First-principles data

Co9Li3O16 [P1] by r2SCAN+U shifted to the HSE06 gap → refractive index at 589 nm (at 43° from b) 2.89, refractive index at 589 nm (at 46° from a) 3.05, refractive index at 589 nm (at 15° from c) 3.39